r²SCAN+rVV10 gives tetragonal Bi8 La4 Rh3 (space group P-4m2, No. 115) a mean Bader basin volume (La) of 23.3 Å³, a mean Bader basin volume (Rh) of 21.0 Å³ and a mean Bader basin volume (Bi) of 33.4 Å³.
r²SCAN+U predicts that monoclinic Co1 O4 Ta1 (space group P2/c, No. 13) has a mean Bader basin volume (Co) of 7.2 Å³, a mean Bader basin volume (Ta) of 9.0 Å³ and a mean Bader basin volume (O) of 11.0 Å³.
r2SCAN meta-GGA gives orthorhombic Ga4 Ru3 Y2 (space group Fmmm, No. 69) a mean Bader basin volume (Y) of 15.4 Å³, a mean Bader basin volume (Ru) of 18.7 Å³ and a mean Bader basin volume (Ga) of 18.6 Å³.
r2SCAN meta-GGA gives orthorhombic Nb2 Si6 W1 (space group C222, No. 21) a mean Bader basin volume (Nb) of 13.3 Å³, a mean Bader basin volume (W) of 15.8 Å³ and a mean Bader basin volume (Si) of 14.1 Å³.
r²SCAN+rVV10 gives tetragonal Ba2 Bi2 P1 Sc2 (space group I4/mmm, No. 139) a mean Bader basin volume (Ba) of 32.1 Å³, a mean Bader basin volume (Sc) of 12.7 Å³, a mean Bader basin volume (Bi) of 52.8 Å³ and a mean Bader basin volume (P) of 28.5 Å³.
r2SCAN meta-GGA gives orthorhombic H8 Li5 Mn1 (space group Cmmm, No. 65) a mean Bader basin volume (Li) of 3.5 Å³, a mean Bader basin volume (Mn) of 11.2 Å³ and a mean Bader basin volume (H) of 11.8 Å³.
r²SCAN+rVV10 gives rhombohedral thallium monosulfide (space group R-3m, No. 166) a mean Bader basin volume (Tl) of 23.9 Å³ and a mean Bader basin volume (S) of 25.5 Å³.
r2SCAN meta-GGA predicts that tetragonal Al1 Au5 Mg4 (space group P4/mmm, No. 123) has a mean Bader basin volume (Mg) of 5.7 Å³, a mean Bader basin volume (Au) of 28.4 Å³ and a mean Bader basin volume (Al) of 7.2 Å³.